Calculated properties

Task: estimate the r2SCAN+U result for LiFeSi2O6 (space group P21/c) (at 300 K).
Answer: median group velocity v_g of the heat carriers in the direction of maximum thermal conductivity 3.0 km/s and median lifetime of heat-carrying phonons along the direction of highest thermal conductivity 2.4 ps

Q: What does r²SCAN give for CaSiTeO6 (space group P312) (T/K = 300)?
A: The median v_g (heat carriers, lowest-κ direction) is 2.2 km/s and the median lifetime of heat-carrying phonons along the direction of lowest thermal conductivity is 13 ps.